Computed values

Q: What does r2SCAN+rVV10 give for AuGeTe (Pmn21)?
A: The total magnetic moment is 0.00 μB/formula unit.

Task: estimate the DFT (r2SCAN) result for Cs2Pu3O8(TeO3)2 (P-1).
Answer: magnetic moment 2.00 μB per formula unit